[HSE06, on the structure from r2SCAN, of the electrons alone, at long wavelengths] HfGeO₄ (I4₁/a): birefringence in HSE06 = 0.053, refractive index in HSE06 = 2.030